CoIrTi4 (space group P4/mmm, No. 123) was studied in MGGAC, where its calculated energy gap equals 0.0 eV.